{"compound": "TiGe (titanium germanide)", "space_group": "P21/m", "method": "AM05", "density of states within about 0.4 eV of the Fermi level [states/eV per atom]": 0.554}
{"compound": "Pt5Cu6Zn intermetallic", "space_group": "Immm", "method": "r2SCAN meta-GGA", "colour CIELAB (L*)": 83, "colour CIELAB (a*)": -1, "colour CIELAB (b*)": 3, "colour CIELAB (C*)": 3}
{"compound": "WSb2O6", "space_group": "P-1", "system": "interstitial O", "method": "HSE06 hybrid DFT", "transition level above valence band (+2/0) [eV]": 0.68, "transition level below conduction band (+2/0) [eV]": 1.76, "transition level above valence band (0/-2) [eV]": 2.08, "transition level below conduction band (0/-2) [eV]": 0.36}
{"compound": "Pr2H4S", "space_group": "R-3m", "method": "r2SCAN meta-GGA", "electrons per atom (filled shells, Pr 5d)": 1.9, "band centre from the valence band top (filled shells, Pr 5d) [eV]": -3.26, "electrons per atom (filled shells, H 1s)": 1.2, "band centre from the valence band top (filled shells, H 1s) [eV]": -3.24, "electrons per atom (filled shells, S 3p)": 4.7, "band centre from the valence band top (filled shells, S 3p) [eV]": -2.97}